Computed values

CrB-type niobium monoboride, strained +1.5% in shear between [001] and [010] by rev-vdW-DF2 → DOS within ~0.2 eV of E_F 0.241 states/eV per atom, average Fermi velocity 5.931 10⁵ m/s, E_strain 1.506 meV per atom, tangential stress 2.784 GPa